Within HSE06+D3, tetragonal platinum manganese in P4/mmm, No. 123 (remark: in its own antiferromagnetic order) is found to have a net magnetic moment of 0.00 μB/formula unit.

Within DFT-r2SCAN, orthorhombic TaFeB in Pnma, No. 62 is found to have a net moment of 1.93 μB/formula unit.

AgHg2Te2I in Cm was studied in HSE06+D3, where its total magnetic moment equals 0.00 μB/formula unit.

tetragonal Fe₄RhPd₂Ni in P4/mmm, No. 123 was studied in OFR2 (remark: another spin order may be lower), where its magnetic moment equals 13.34 μB per formula unit.

Within r2SCAN+rVV10, orthorhombic sodium tungstate in Pbcn, No. 60 is found to have a M_tot of 0.00 μB per formula unit.

Within PBEsol+U, tetragonal U₄Te₃O₄ in I4/mmm, No. 139 is found to have a total spin moment of 9.96 μB/formula unit.

CsMnO2 in Fd-3m was studied in r2SCAN+rVV10 (remark: another spin order may be lower), where its M_tot equals 4.0 μB per formula unit.

Within r2SCAN+U, Na2RaFeV2O8 in C2/m is found to have a net magnetic moment of 4.00 μB per formula unit.

Within DFT-r2SCAN, hexagonal Zr₅FeSb₃ in P6₃/mcm, No. 193 is found to have a magnetic moment of 0.00 μB/formula unit.

monoclinic Zr₅TiNi₆As₅P in P2₁/m, No. 11 was studied in DFT-r2SCAN, where its magnetic moment equals 0.00 μB per formula unit.

Pd2Sb in P-62m was studied in DFT-r2SCAN, where its magnetic moment per formula unit equals 0.00 μB.

Within DFT-HSE06, Li2IrSi in F-43m is found to have a total spin moment of 0.00 μB/formula unit.

Within r2SCAN+U, Mn2VO5 in C2/c is found to have a total spin moment of 0.00 μB per formula unit.

LuMn2Sn2 in I4/mmm was studied in MS0 (remark: not the ground state), where its total magnetic moment equals 0.00 μB/formula unit.

Within DFT-r2SCAN, orthorhombic BaPt₅Ge₂ in Immm, No. 71 is found to have a net moment per formula unit of 0.00 μB.

tetragonal CuGaBr₄ in P-42c, No. 112 was studied in DFT-r2SCAN, where its magnetic moment equals 0.00 μB per formula unit.

Within DFT-r2SCAN, tetragonal PbCu₂SiS₄ in I-42m, No. 121 is found to have a magnetic moment of 0.00 μB/formula unit.

monoclinic MgCuGaSn₃As₆ in P2₁, No. 4 was studied in DFT-r2SCAN, where its magnetic moment equals 0.00 μB per formula unit.

Within DFT-r2SCAN, monoclinic lithium tetrafluoroaluminate in P2₁/c, No. 14 is found to have a total magnetic moment per formula unit of 0.00 μB.

KCaNpBr6 in P-31c was studied in r2SCAN+rVV10, where its net moment per formula unit equals 0.00 μB.

Within r2SCAN+rVV10, triclinic K₂ReBrCl₆ in P1, No. 1 is found to have a net magnetic moment of 0.00 μB per formula unit.

monoclinic Ba₂SrFeN₃ in Pm, No. 6 was studied in DFT-r2SCAN, where its net moment equals 0.00 μB/formula unit.

LiMnGe in F-43m was studied in DFT-r2SCAN, where its total spin moment per formula unit equals 4.00 μB.

tetragonal P₂SeS₂ in P4₃2₁2, No. 96 was studied in DFT-r2SCAN, where its magnetic moment equals 0.00 μB per formula unit.

monoclinic Pd₆Au₃Te in P2₁/m, No. 11 was studied in DFT-r2SCAN, where its net moment equals 0.00 μB/formula unit.

MnNiSe2 in P-4m2 was studied in r2SCAN+rVV10 (remark: doubtful: it relaxed to a cell whose proportions differ from the given one's by over 8%), where its total magnetic moment equals 3.0 μB per formula unit.

Y6NiPt in Pmc21 was studied in DFT-r2SCAN, where its total magnetic moment per formula unit equals 1.4 μ_B.

orthorhombic BaAuGaSe₃ in Fdd2, No. 43 was studied in r2SCAN+rVV10, where its total magnetic moment equals 0.00 μB per formula unit.

Within DFT-r2SCAN, orthorhombic gallium arsenate in C222₁, No. 20 is found to have a magnetic moment of 0.00 μB per formula unit.

Within DFT-r2SCAN, cubic HeNi₄P₁₂ in Im-3, No. 204 is found to have a net moment per formula unit of 0.00 μB.

orthorhombic ScCoC₂ in Amm2, No. 38 was studied in DFT-r2SCAN, where its magnetic moment equals 0.00 μB per formula unit.

Y2SnBi in Cmcm was studied in DFT-r2SCAN, where its total spin moment equals 0.00 μB/formula unit.